First-principles data

| Compound | Space group | System | Theory | Remark | Result |
|---|---|---|---|---|---|
| GaAl2N2Sb | P2_1 | - | PBEsol | without LO-TO splitting | highest Γ-point phonon frequency 661 cm^-1 |
| Rb5LiNiSi2O8 | C2/c | - | r2SCAN+U | - | O 2p PDOS per atom integrated over occupied states 5.2; occupied O 2p band center relative to the valence band maximum -2.59 eV |
| Y3SnSe2 | Immm | - | r2SCAN+rVV10 | - | Y 4d PDOS per atom integrated over occupied states 2.0; Sn 5s PDOS per atom integrated over occupied states 1.3; centroid of the occupied Sn 5s PDOS (E_F = 0) -7.73 eV; Sn 5p PDOS per atom integrated over occupied states 3.2; centroid of the occupied Sn 5p PDOS (E_F = 0) -2.01 eV; Se 4p PDOS per atom integrated over occupied states 4.6 |
| ordered Cd0.5Mg0.5S0.5Se0.5 | Cm | - | GW (G₀W₀@r2SCAN) | - | theoretical E_g 3.09 eV |
| MgNiPtO4 | Imma | - | HSE06 | - | theoretical minimum direct band gap 2.43 eV; theoretical E_gap with SO coupling 2.47 eV |
| La2Pd4Sn3Sb | P-4m2 | - | r2SCAN | - | real relative permittivity (n² − k²) at 633 nm -4.6; ε″(633 nm) 15 |
| RbMn(SeO4)2 | P-1 | - | r2SCAN shifted to the HSE06 gap | - | long-wavelength refractive index 1.75; high-frequency relative permittivity 3.06; real part of the complex refractive index at 589 nm 1.79; long-wavelength birefringence 0.075; birefringence (λ = 589 nm) 0.103; Abbe number (ν_d) 19 |
| NbFeOsAl | F-43m | - | r2SCAN | - | E_hull 14 meV/atom; atomisation energy per atom 6.09 eV per atom; volumetric mass density 10.9 g cm⁻³; formation energy per atom including spin-orbit coupling -0.376 eV per atom |
| CaGe(PO4)2 | C2/m | - | r2SCAN with spin–orbit coupling | - | hole-band spin splitting 0.00 meV; VB spin-splitting coefficient α 0.00 eV Å; conduction band spin-splitting energy 0.00 meV; CB spin-splitting coefficient α 0.00 eV Å |
| Cu2HgSiTe2S2 | Fmm2 | - | M08-HX | doubtful | theoretical E_g 3.38 eV |
| BiNiSe | Pmn21 | - | r2SCAN | - | elastic stiffness constant C44 48.1 GPa; elastic stiffness constant C55 36.3 GPa; elastic stiffness constant C66 36.5 GPa |
| Ge2B2O5 | P1 | - | r2SCAN | - | max. EO coefficient r_ij 2.28 pm/V; maximum n³r 15.9 pm/V; maximum electro-optic figure of merit n³r/ε (ε along the field) 1.36 pm/V |
| tolovkite (IrSbS) | P213 | at 600 K | r2SCAN | - | κ_ph 11 W/m·K; monoisotopic lattice thermal conductivity 11 W/m·K; lattice thermal conductivity including grain-boundary scattering (100 nm grains) 5.9 W/m·K; lattice component of thermal diffusivity 4.9 mm²/s; heat capacity at constant volume (C_v) 2.16 MJ/(m³ K); heat-capacity-weighted relative anharmonic linewidth (% of phonon frequency) 0.58 |
| CuCl(110)/BiAlO3(11-20) heterojunction | - | - | r2SCAN+rVV10 with HSE06 band edges | - | band offset VBM(film) − VBM(substrate) 2.33 eV; band offset CBM(film) − CBM(substrate) 1.01 eV |
| BaCeMnN4 | P2_1/m | - | r2SCAN | - | formation enthalpy -0.95 eV per atom |
| IrCoGa2 | Fm-3m | neutral antisite Ir on the Co sublattice, 32-atom supercell | r2SCAN | - | mean outward relaxation of the nearest neighbours around the defect 0.044 Å; maximum host-atom displacement 0.044 Å |
| ordered Cd0.25Zn0.75Se | Amm2 | Li-for-Zn substitution, Wyck. 2a, frac. coords. 0 0 0.5, most defect-favoring growth limit | r2SCAN+rVV10 with HSE06 band edges | - | formation energy in the +1 charge state with the Fermi level at the valence band maximum 1.58 eV; formation energy in the 0 charge state with the Fermi level at the valence band maximum 0.88 eV; formation energy in the -1 charge state with the Fermi level at the valence band maximum 0.94 eV |
| SrCaNI(11-20) surface | R-3m | 3.9-Å-thick slab | r2SCAN+D3(BJ)-ATM+SOC | doubtful: it includes the strain energy of another functional's geometry | surface energy per unit area 0.47 J m⁻² |
| double perovskite La2MnTiO6 | - | absolute temperature 300 K | r2SCAN+U | - | frequency at 50% cumulative lattice thermal conductivity 52 cm^-1; frequency at 90% cumulative lattice thermal conductivity 171 cm^-1 |
| ordered CsSr0.5Ca0.5Sb | P-4m2 | - | r2SCAN+rVV10 | - | hole eff. mass (ab plane) 7.1 m0; hole mass parallel to the c-axis 1.9 m0 |
| ZrPd9Ga2 | P4/mmm | - | r2SCAN | - | volume 15.1 Å³/atom |
| CsZr3F13(20-25) surface | R-3m | - | r2SCAN+rVV10 | - | surface energy per unit area 0.42 J m⁻² |
| HfAlLaON glass (28.4 at.% Hf, 6.7 at.% Al, 2.2 at.% La, 47.6 at.% O and 15 at.% N) | - | - | r2SCAN+rVV10 | a learned potential made the glass; this method failed its lab check; its conductivities tend to be low | κ_AF at 100 K 0.381 W/m·K; κ_AF at 150 K 0.524 W/m·K; κ_AF at 200 K 0.636 W/m·K; κ_AF at 250 K 0.720 W/m·K; κ_AF at 400 K 0.860 W/m·K; κ_AF at 500 K 0.904 W/m·K |
| La2Sn2O7 | Fd-3m | -3% uniaxial strain along [001] | r2SCAN | - | volumetric mass density 6.828 g cm⁻³; mean nearest-neighbour (NN) spacing 2.138 Å; shortest Sn–X distance (X in the first shell) 2.066 Å; longest Sn–neighbour distance in the first coordination sphere 2.089 Å; average transverse strain 0.939 % |